DFT results

- Y8P4S3 (space group C2/m): r²SCAN single-crystal elastic constant C44 45.2 GPa, single-crystal elastic constant C55 44.4 GPa, single-crystal elastic constant C66 43.1 GPa, single-crystal elastic constant C15 0.7 GPa, single-crystal elastic constant C25 0.8 GPa, single-crystal elastic constant C35 0.9 GPa
- ordered Ba2.5Sr0.5Bi2 (space group C2/m): r2SCAN+rVV10 single-crystal elastic constant C46 0.2 GPa
- Ca2MnO3 (space group Immm): r2SCAN+U single-crystal elastic constant C11 241 GPa, single-crystal elastic constant C12 73.4 GPa, single-crystal elastic constant C13 77.7 GPa, single-crystal elastic constant C22 230 GPa, single-crystal elastic constant C23 72.3 GPa, single-crystal elastic constant C33 236 GPa
- SrNiIrAl5 (space group Imm2): r²SCAN single-crystal elastic constant C44 36.9 GPa, single-crystal elastic constant C55 51.1 GPa, single-crystal elastic constant C66 73.3 GPa
- BaSr2In2Sb4 (space group C2/m): r2SCAN+rVV10 single-crystal elastic constant C44 13.1 GPa, single-crystal elastic constant C55 20.8 GPa, single-crystal elastic constant C66 19.9 GPa, single-crystal elastic constant C15 1.0 GPa, single-crystal elastic constant C25 -1.6 GPa, single-crystal elastic constant C35 1.4 GPa
- InCrF6 (space group C2/m): r2SCAN+U+rVV10 single-crystal elastic constant C44 12.1 GPa, single-crystal elastic constant C55 114 GPa, single-crystal elastic constant C66 10.7 GPa, single-crystal elastic constant C15 -36.7 GPa, single-crystal elastic constant C25 16.5 GPa, single-crystal elastic constant C35 -0.6 GPa
- Ta5As4 (space group I4/m): r²SCAN single-crystal elastic constant C11 216 GPa, single-crystal elastic constant C12 121 GPa, single-crystal elastic constant C13 81.6 GPa, single-crystal elastic constant C33 237 GPa, single-crystal elastic constant C44 101 GPa, single-crystal elastic constant C66 86.3 GPa
- ScTe4 (space group P4/mcc): r2SCAN+rVV10 single-crystal elastic constant C11 77.1 GPa, single-crystal elastic constant C12 24.0 GPa, single-crystal elastic constant C13 4.9 GPa, single-crystal elastic constant C33 56.1 GPa, single-crystal elastic constant C44 12.2 GPa, single-crystal elastic constant C66 31.4 GPa
- ordered Hf0.25Ti0.75Sb0.5As0.5 (space group P3m1): r²SCAN single-crystal elastic constant C11 172 GPa, single-crystal elastic constant C12 72.9 GPa, single-crystal elastic constant C13 87.9 GPa, single-crystal elastic constant C33 183 GPa, single-crystal elastic constant C44 108 GPa, single-crystal elastic constant C14 -2.9 GPa
- V2GaSn2 (space group Cmce): r²SCAN single-crystal elastic constant C11 174 GPa, single-crystal elastic constant C12 42.9 GPa, single-crystal elastic constant C13 62.8 GPa, single-crystal elastic constant C22 215 GPa, single-crystal elastic constant C23 52.1 GPa, single-crystal elastic constant C33 203 GPa
- MnV3O8 (space group C2): r2SCAN+U single-crystal elastic constant C11 18.1 GPa, single-crystal elastic constant C12 4.1 GPa, single-crystal elastic constant C13 -2.6 GPa, single-crystal elastic constant C22 15.3 GPa, single-crystal elastic constant C23 -2.2 GPa, single-crystal elastic constant C33 8.0 GPa
- MnTaS4 (space group P2/m): r2SCAN+rVV10 single-crystal elastic constant C46 -1.3 GPa
- Bi6O5F8 (space group P1): r²SCAN single-crystal elastic constant C11 96.7 GPa, single-crystal elastic constant C12 32.8 GPa, single-crystal elastic constant C13 38.7 GPa, single-crystal elastic constant C22 126 GPa, single-crystal elastic constant C23 46.1 GPa, single-crystal elastic constant C33 119 GPa
- C5H16NO5P (space group P-1): r2SCAN+rVV10 single-crystal elastic constant C11 33.9 GPa, single-crystal elastic constant C12 4.9 GPa, single-crystal elastic constant C13 19.1 GPa, single-crystal elastic constant C22 29.3 GPa, single-crystal elastic constant C23 11.6 GPa, single-crystal elastic constant C33 43.6 GPa
- BaPdZrS3 (space group P21/m): r²SCAN single-crystal elastic constant C11 76.1 GPa, single-crystal elastic constant C12 39.9 GPa, single-crystal elastic constant C13 59.0 GPa, single-crystal elastic constant C22 133 GPa, single-crystal elastic constant C23 50.2 GPa, single-crystal elastic constant C33 101 GPa
- NiCu (space group Pmma): r²SCAN single-crystal elastic constant C44 63.9 GPa, single-crystal elastic constant C55 61.4 GPa, single-crystal elastic constant C66 49.8 GPa
- CuGeF6 (space group P-1): r²SCAN single-crystal elastic constant C11 76.8 GPa, single-crystal elastic constant C12 0.0 GPa, single-crystal elastic constant C13 35.4 GPa, single-crystal elastic constant C22 56.4 GPa, single-crystal elastic constant C23 30.9 GPa, single-crystal elastic constant C33 111 GPa
- SrPd2Zn5 (space group Immm): r²SCAN single-crystal elastic constant C11 85.0 GPa, single-crystal elastic constant C12 45.9 GPa, single-crystal elastic constant C13 48.4 GPa, single-crystal elastic constant C22 107 GPa, single-crystal elastic constant C23 54.7 GPa, single-crystal elastic constant C33 88.5 GPa
- Zr3SiC (space group Cmcm): r²SCAN single-crystal elastic constant C11 251 GPa, single-crystal elastic constant C12 120 GPa, single-crystal elastic constant C13 101 GPa, single-crystal elastic constant C22 218 GPa, single-crystal elastic constant C23 93.7 GPa, single-crystal elastic constant C33 316 GPa
- InAsF6 (space group R-3): r²SCAN single-crystal elastic constant C15 -0.5 GPa
- La2YRhO6 (space group P21/c): r²SCAN single-crystal elastic constant C46 5.0 GPa
- MgGaF5 (space group P212121): r²SCAN single-crystal elastic constant C44 17.9 GPa, single-crystal elastic constant C55 30.0 GPa, single-crystal elastic constant C66 83.9 GPa
- SrMg3(P2O7)2 (space group P21/c): r²SCAN single-crystal elastic constant C46 -5.5 GPa
- YPtAl4 (space group Cmcm): r²SCAN single-crystal elastic constant C11 186 GPa, single-crystal elastic constant C12 51.9 GPa, single-crystal elastic constant C13 84.7 GPa, single-crystal elastic constant C22 213 GPa, single-crystal elastic constant C23 59.0 GPa, single-crystal elastic constant C33 144 GPa
- Y3Mg9Ag2 (space group Immm): r²SCAN single-crystal elastic constant C44 5.0 GPa, single-crystal elastic constant C55 19.1 GPa, single-crystal elastic constant C66 36.0 GPa
- CaPd4Sb2 (space group P42/mnm): r²SCAN single-crystal elastic constant C11 125 GPa, single-crystal elastic constant C12 96.2 GPa, single-crystal elastic constant C13 99.8 GPa, single-crystal elastic constant C33 176 GPa, single-crystal elastic constant C44 42.9 GPa, single-crystal elastic constant C66 41.0 GPa
- MnRhSnO6 (space group P42nm): r2SCAN+U single-crystal elastic constant C11 281 GPa, single-crystal elastic constant C12 211 GPa, single-crystal elastic constant C13 164 GPa, single-crystal elastic constant C33 455 GPa, single-crystal elastic constant C44 97.1 GPa, single-crystal elastic constant C66 218 GPa
- C14H28Co3N6O20P4 (space group P-1): r2SCAN+rVV10 single-crystal elastic constant C45 4.3 GPa, single-crystal elastic constant C46 1.9 GPa, single-crystal elastic constant C56 0.3 GPa
- SrCuF4 (space group Cmc21): r2SCAN and HSE06 single-crystal elastic constant C11 152 GPa, single-crystal elastic constant C12 66.2 GPa, single-crystal elastic constant C13 67.3 GPa, single-crystal elastic constant C22 92.6 GPa, single-crystal elastic constant C23 51.6 GPa, single-crystal elastic constant C33 84.9 GPa
- YVSe4 (space group P-1): r2SCAN+rVV10 single-crystal elastic constant C45 1.7 GPa, single-crystal elastic constant C46 -1.7 GPa, single-crystal elastic constant C56 0.8 GPa
- SrGeVO5 (space group C2/c): r2SCAN+U single-crystal elastic constant C44 11.9 GPa, single-crystal elastic constant C55 87.5 GPa, single-crystal elastic constant C66 49.8 GPa, single-crystal elastic constant C15 48.9 GPa, single-crystal elastic constant C25 6.8 GPa, single-crystal elastic constant C35 -23.2 GPa
- PdTi2S6 (space group P-1): r2SCAN+rVV10 single-crystal elastic constant C11 189 GPa, single-crystal elastic constant C12 14.1 GPa, single-crystal elastic constant C13 22.8 GPa, single-crystal elastic constant C22 33.1 GPa, single-crystal elastic constant C23 18.7 GPa, single-crystal elastic constant C33 123 GPa